{"formula": "zinc germanium diarsenide", "sg": "P-4m2", "xc": "vdW-DF", "unit cell volume (Z = 1) [Å³]": 102.4}
{"formula": "Ge₂Ga₂Se₅", "sg": "P-3m1", "xc": "DFT (LDA)", "unit-cell volume [Å³]": 186.9, "number of formula units Z": 1}
{"formula": "KLaHf2O6", "sg": "I-42m", "xc": "DFT-PBEsol", "volume of the conventional unit cell [Å³]": 269.2, "number of formula units Z": 2}
{"formula": "Fe₇Ga", "sg": "I4/mmm", "xc": "DFT (r2SCAN)", "cell volume (16 atoms) [Å³]": 189.6, "volume per atom [Å³]": 11.85}
{"formula": "Zr₂Ti₂VN₅", "sg": "I4mm", "xc": "DFT (r2SCAN)", "unit cell volume (20 atoms) [Å³]": 210.5}
{"formula": "dihafnium sulfide", "sg": "P6₃/mmc", "xc": "r²SCAN+SOC", "unit cell volume (Z = 2) [Å³]": 116.0}
{"formula": "CrCo₂Ge Heusler alloy", "xc": "DFT-PBEsol", "conventional cell volume [Å³]": 181.1, "number of formula units Z": 4}
{"formula": "SnPbSe₂", "sg": "R-3m", "xc": "DFT-PBEsol", "unit cell volume (hexagonal axes, Z = 3) [Å³]": 328.7}
{"formula": "MgCo2S4", "sg": "Fd-3m", "xc": "DFT (r2SCAN)", "volume of the conventional unit cell [Å³]": 929.0, "number of formula units Z": 8, "volume per atom [Å³]": 16.59}
{"formula": "La₃In₂Ge", "sg": "P-3m1", "xc": "hybrid DFT (HSE06)", "cell volume V [Å³]": 174.8, "number of formula units Z": 1}
{"formula": "Sr₂SnSb₂", "sg": "P4/mbm", "xc": "DFT (r2SCAN)", "cell volume [Å³]": 328.2, "number of formula units Z": 2}
{"formula": "Ni₂CrSe₄", "sg": "P-1", "xc": "DFT (r2SCAN)", "conventional cell volume [Å³]": 128.0, "number of atoms in the cell": 7}